DFT results

compound  symmetry  theory  magnetic moment [μB per formula unit]
magnesium cobalt aluminum oxide (Mg2CoAlO5)  Ima2  r2SCAN  0.00
lanthanum ruthenium silicide (LaRu2Si2)  I4/mmm  r2SCAN  0.00
BGeLiO4  I-4  r2SCAN  0.00
LiRuAl2 intermetallic  P4/mmm  r2SCAN  0.00
Na4NiF6  R-3c  r2SCAN+U  2.00
magnesium nickel oxide (Mg2Ni3O8)  C2/m  r2SCAN+U  0.00
Y2Pd3Ga4 intermetallic  Pbcn  r2SCAN  0.00
scandium chromium carbide (Sc2CrC3)  Pbam  r2SCAN  1.10